{"formula": "amorphous WTaNi (atomic ratio W:Ta:Ni = 62:27:11)", "xc": "r2SCAN", "remark": "a learned potential made the glass; some cells are partly ordered; this method failed its lab check", "thermal conductivity at 600 K [W m⁻¹ K⁻¹]": 11.2}
{"formula": "amorphous Ta3SiN", "xc": "r2SCAN", "remark": "a learned potential made the glass; some cells are partly ordered; this method failed its lab check", "thermal conductivity at 600 K [W m⁻¹ K⁻¹]": 7.30}